Calculated properties

| Formula | Symmetry | Method | Result |
|---|---|---|---|
| Rb2NaRhH6 | P-3m1 | r2SCAN meta-GGA | average on-site force constant of Rb 29 N/m; average on-site force constant of Na 53 N/m; average on-site force constant of Rh 431 N/m; average on-site force constant of H 75 N/m |
| K6CdTe4 | P6_3mc | r²SCAN+rVV10 | average on-site force constant of K 27 N/m; average on-site force constant of Cd 71 N/m; average on-site force constant of Te 55 N/m |
| C4H14Al2N2O10P2 | P21/c | r²SCAN+rVV10 | average on-site force constant of N 875 N/m; average on-site force constant of H 238 N/m; average on-site force constant of Al 387 N/m; average on-site force constant of C 846 N/m; average on-site force constant of P 1045 N/m; average on-site force constant of O 388 N/m |
| Cs2CoCl4 (cesium tetrachlorocobaltate) | Pnma | r²SCAN+U+rVV10 | average on-site force constant of Cs 27 N/m; average on-site force constant of Co 165 N/m; average on-site force constant of Cl 62 N/m |
| ZnNiF4 | Cmmm | r²SCAN+U | average on-site force constant of Zn 178 N/m; average on-site force constant of Ni 232 N/m; average on-site force constant of F 122 N/m |
| Sc2S3 (scandium(III) sulfide) | C2/c | r2SCAN meta-GGA | average on-site force constant of Sc 134 N/m; average on-site force constant of S 118 N/m |
| HP3-silicon disulfide | - | r2SCAN meta-GGA | average on-site force constant of Si 303 N/m; average on-site force constant of S 178 N/m |
| ZnCoIrO6 | P-31c | r²SCAN+U | average on-site force constant of Zn 89 N/m; average on-site force constant of Co 430 N/m; average on-site force constant of Ir 694 N/m; average on-site force constant of O 230 N/m |
| GaNbO4 (gallium niobate) | Pnc2 | r2SCAN meta-GGA | average on-site force constant of Ga 236 N/m; average on-site force constant of Nb 518 N/m; average on-site force constant of O 234 N/m |
| Tm2SiO5 (thulium oxyorthosilicate) | P2_1/c | r2SCAN meta-GGA | average on-site force constant of Tm 257 N/m; average on-site force constant of Si 733 N/m; average on-site force constant of O 273 N/m |